At the r2SCAN with spin–orbit coupling level, Hf2Ni2AlSb [I-42d] (remark: The undoped crystal's own electrons and holes change the coefficient by 10 μV/K or more up to 10¹⁹ per cm³ at 600 K and up to 10²⁰ at 900 K, and the second set's often at heavier doping and lower temperature too. Those values, of which some even have their sign reversed, hang on the gap, and on giving electrons and holes the same relaxation time. HSE06 gives these bands a gap of 0.59 eV) shows a undoped Seebeck coefficient (a, 300 K) of -463 μV/K, a undoped Seebeck coefficient (a, 600 K) of -290 μV/K, a undoped Seebeck coefficient (a, 900 K) of -250 μV/K, a undoped Seebeck coefficient (c, 300 K) of -329 μV/K, a undoped Seebeck coefficient (c, 600 K) of -348 μV/K and a undoped Seebeck coefficient (c, 900 K) of -294 μV/K. According to HSE06 with spin–orbit coupling, SrCaZnP2 [Cmc2_1] has a undoped Seebeck coefficient (a, 600 K) of 323 μV/K, a undoped Seebeck coefficient (a, 900 K) of 207 μV/K, a undoped Seebeck coefficient (b, 600 K) of 632 μV/K, a undoped Seebeck coefficient (b, 900 K) of 423 μV/K, a undoped Seebeck coefficient (c, 600 K) of -607 μV/K and a undoped Seebeck coefficient (c, 900 K) of -450 μV/K. According to HSE06 with spin–orbit coupling, AgTeSe3 [C2/m] has a undoped Seebeck coefficient (third, 300 K) of -287 μV/K, a undoped Seebeck coefficient (third, 600 K) of -222 μV/K and a undoped Seebeck coefficient (third, 900 K) of -208 μV/K. At the HSE06 with spin–orbit coupling level, TlSe-type TlS shows a undoped Seebeck coefficient (600 K) of -235 μV/K and a undoped Seebeck coefficient (900 K) of -168 μV/K. At the HSE06 with spin–orbit coupling level, BiAsSe3 [P2_1/m] shows a undoped Seebeck coefficient (300 K) of -17 μV/K, a undoped Seebeck coefficient (600 K) of 41 μV/K and a undoped Seebeck coefficient (900 K) of 36 μV/K. According to r2SCAN with spin–orbit coupling, BaSrAg2As2 [P-3m1] (remark: The undoped crystal's own electrons and holes change the coefficient by 10 μV/K or more up to 10¹⁸ per cm³ at 600 K and up to 10¹⁹ at 900 K, and the second set's often at heavier doping and lower temperature too. Those values hang on the gap, and on giving electrons and holes the same relaxation time. r2SCAN usually makes a gap too narrow. HSE06 gives these bands a gap of 0.52 eV) has a undoped Seebeck coefficient (a, 300 K) of -186 μV/K, a undoped Seebeck coefficient (a, 600 K) of 51 μV/K, a undoped Seebeck coefficient (a, 900 K) of 71 μV/K, a undoped Seebeck coefficient (c, 300 K) of -130 μV/K, a undoped Seebeck coefficient (c, 600 K) of 219 μV/K and a undoped Seebeck coefficient (c, 900 K) of 185 μV/K. At the r2SCAN with spin–orbit coupling level, ordered Mg0.75Hg0.25O [Cmmm] (remark: The undoped crystal's own electrons and holes change the coefficient by 10 μV/K or more up to 10¹⁸ per cm³ at 900 K, and the second set's often at heavier doping and lower temperature too. Those values hang on the gap, and on giving electrons and holes the same relaxation time. r2SCAN usually makes a gap too narrow. HSE06 gives these bands a gap of 2.09 eV) shows a undoped Seebeck coefficient (a, 900 K) of -164 μV/K, a undoped Seebeck coefficient (b, 900 K) of -692 μV/K and a undoped Seebeck coefficient (c, 900 K) of -485 μV/K. According to r2SCAN with spin–orbit coupling, diamond-cubic Ge (remark: The undoped crystal's own electrons and holes change the coefficient by 10 μV/K or more up to 10¹⁹ per cm³ at 600 K and up to 10¹⁹ at 900 K, and the second set's often at heavier doping and lower temperature too. Those values, of which some even have their sign reversed, hang on the gap, and on giving electrons and holes the same relaxation time. r2SCAN usually makes a gap too narrow. HSE06 gives these bands a gap of 0.69 eV) has a undoped Seebeck coefficient (300 K) of -344 μV/K, a undoped Seebeck coefficient (600 K) of -207 μV/K and a undoped Seebeck coefficient (900 K) of -158 μV/K.